Computed values

stannite Cu2ZnSiTe4 (space group #121) / r2SCAN with spin–orbit coupling (remark: The undoped crystal's own electrons and holes change the coefficient by 10 μV/K or more up to 10¹⁹ per cm³ at 600 K and up to 10¹⁹ at 900 K, and the second set's often at heavier doping and lower temperature too. Those values, of which some even have their sign reversed, hang on the gap, and on giving electrons and holes the same relaxation time. r2SCAN usually makes a gap too narrow. HSE06 gives these bands a gap of 0.84 eV) / undoped Seebeck coefficient with scattering by density of states (300 K): -256 μV/K / undoped Seebeck coefficient with scattering by density of states (600 K): -210 μV/K / undoped Seebeck coefficient with scattering by density of states (900 K): -160 μV/K